Calculated properties

- Ni4AlGe3 (Im-3m): PBEsol+DMFT largest lasting moment of a d shell in the paramagnet 0.029 μB, largest instantaneous moment of a d shell 0.945 μB, mass enhancement of the quasiparticles 1.146
- MoRh$_4$Pt$_4$ (I4/mmm): r2SCAN states at Fermi level with spin-orbit coupling 0.97 per eV per atom
- InGa$_3$P$_4$ (P3m1), -1.2% biaxial strain in the (10-10) plane: LDA calculated smallest direct gap 0.722 eV
- AgScS$_2$ (P-3m1), Ag$_\text{i}$ center: r²SCAN with HSE06 band edges transition level above valence band (+1/0) 1.92 eV, transition level below conduction band (+1/0) 0.01 eV